[PET-MAD, harmonic, at constant volume, on a structure that the potential relaxed and DFT didn't] HfAl3Si (Pmmn, #59): harmonic heat capacity at 298 K by a learned potential = 111.0 J/(mol K)
[a learned potential, harmonic, at constant volume, on a structure that the potential relaxed and DFT didn't] V3Mo3Si2 (R32, #155): harmonic heat capacity at 298 K by a learned potential = 175.2 J/(mol K)